{"compound": "Sc2ZrNiCu2Al3", "space_group": "Amm2", "method": "PET-OMat-S (machine-learned potential)", "volume of the unit cell [Å³]": 296.6, "number of atoms in the cell": 18}
{"compound": "In4AsN3", "space_group": "Pm-3m", "method": "PBEsol", "volume of the conventional unit cell (8 atoms) [Å³]": 122.4, "volume per atom [Å³]": 15.30}
{"compound": "CdZnO2", "space_group": "Cm", "method": "PBEsol", "unit cell volume (24 atoms) [Å³]": 330.6}
{"compound": "Pd3GdP", "space_group": "P4/nmm", "method": "r2SCAN", "unit cell volume [Å³]": 175.3, "number of atoms in the cell": 10}
{"compound": "SnGaZnSb3", "space_group": "Imm2", "method": "r²SCAN+rVV10", "conventional cell volume (12 atoms) [Å³]": 363.5}
{"compound": "Zr3GeN2", "space_group": "P63/mmc", "method": "r2SCAN", "cell volume [Å³]": 174.0, "number of atoms in the cell": 12}
{"compound": "Sm2BaTe4", "space_group": "Pnma", "method": "r²SCAN+rVV10", "cell volume V (Z = 4) [Å³]": 1023}
{"compound": "NiCaCN", "space_group": "P4/nmm", "method": "vdW-DF3-opt2", "cell volume [Å³]": 87.62, "number of atoms in the cell": 8}
{"compound": "Si2C2H3Cl5", "space_group": "P-1", "method": "r2SCAN", "unit-cell volume [Å³]": 485.0, "number of atoms in the cell": 24}
{"compound": "CaAuP", "space_group": "P63/mmc", "method": "LDA", "unit cell volume (6 atoms) [Å³]": 118.6}
{"compound": "Al2GaN2P", "space_group": "P21", "method": "N12", "unit-cell volume (12 atoms) [Å³]": 154.8}
{"compound": "Pd3LiSr3", "space_group": "Cmcm", "method": "r2SCAN", "volume of the unit cell [Å³]": 709.9, "number of atoms in the cell": 28, "volume per atom [Å³]": 25.35}
{"compound": "TiCs2P2", "space_group": "Ibam", "method": "r²SCAN+rVV10", "cell volume V [Å³]": 688.0, "number of atoms in the cell": 20, "volume per atom [Å³]": 34.40}
{"compound": "Bi2S2Te", "space_group": "R3m", "method": "r²SCAN+D3(BJ)", "volume of the conventional unit cell (hexagonal axes) [Å³]": 430.1, "number of formula units Z": 3}
{"compound": "Be2Mg3Se5", "space_group": "R3m", "method": "PBEsol", "volume of the unit cell (hexagonal axes, Z = 3) [Å³]": 666.2}
{"compound": "CuYP2", "space_group": "P4/nmm", "method": "PBE", "volume of the unit cell (8 atoms) [Å³]": 135.7}